Calculated properties

Within r²SCAN, LiRh$_3$Sn$_5$ in Pbcm, no. 57 is found to have a density of states at the Fermi level of 0.28 per eV per atom.

Within r²SCAN, Nb$_6$Al$_7$ in R$\bar{3}$m, no. 166 is found to have a density of states at the Fermi level of 0.66 per eV per atom.

ordered SrNi$_2$Sb$_{1.5}$As$_{0.5}$ in P$\bar{4}$m2, no. 115 was studied in r²SCAN, where its density of states at the Fermi level equals 0.58 per eV per atom.

Within r²SCAN, SrMgRhZn$_2$ in P4/mmm, no. 123 is found to have a density of states at the Fermi level of 0.40 per eV per atom.

Within r²SCAN, Zn2RhO4 in P4122 is found to have a density of states at the Fermi level of 0.16 per eV per atom.

PdPtAgSn in F$\bar{4}$3m, no. 216 was studied in r²SCAN, where its density of states at the Fermi level equals 0.37 per eV per atom.

Y$_6$AsSe$_5$ in C2/m, no. 12 was studied in r²SCAN, where its density of states at the Fermi level equals 0.42 per eV per atom.

Within r²SCAN, MgAgSb in Pnma, no. 62 is found to have a density of states at the Fermi level of 0.069 per eV per atom.

Within r²SCAN, Sc2Ni6Si in P-3m1 is found to have a density of states at the Fermi level of 0.48 per eV per atom.

Zr$_2$Ru$_5$AlSi$_2$ in P4/mbm, no. 127 was studied in r²SCAN, where its density of states at the Fermi level equals 0.32 per eV per atom.

Within r²SCAN, LaCo$_2$Zn$_2$ in C2/m, no. 12 is found to have a density of states at the Fermi level of 0.51 per eV per atom.

Within r²SCAN, Ba$_6$Ga$_5$N in R$\bar{3}$c, no. 167 is found to have a density of states at the Fermi level of 0.55 per eV per atom.

La$_2$Au$_4$SnBi in P$\bar{3}$m1, no. 164 was studied in r²SCAN, where its density of states at the Fermi level equals 0.38 per eV per atom.

Zr$_2$NiP$_2$ in P6$_3$/mmc, no. 194 was studied in r²SCAN, where its density of states at the Fermi level equals 0.15 per eV per atom.

Sr$_2$NiAsO$_6$ in Fm$\bar{3}$m, no. 225 was studied in r2SCAN+U, where its density of states at the Fermi level equals 0.71 per eV per atom.

Within r²SCAN, VPd$_{12}$Ag$_3$ in P4/mmm, no. 123 is found to have a density of states at the Fermi level of 1.07 per eV per atom.